1. AgGaPd2 in P4/mmm: r2SCAN meta-GGA ρ_calc 10.66 g/cm3, formation energy with respect to competing phases 30 meV/atom, E_coh 3.93 eV per atom, DOS at E_F 0.28 per eV per atom
2. La4Nb4O27W5 in P-3c1: r2SCAN meta-GGA ρ_calc 6.99 g/cm3, formation energy with respect to competing phases 78 meV/atom, E_coh 6.79 eV per atom, DOS at E_F 0.26 per eV per atom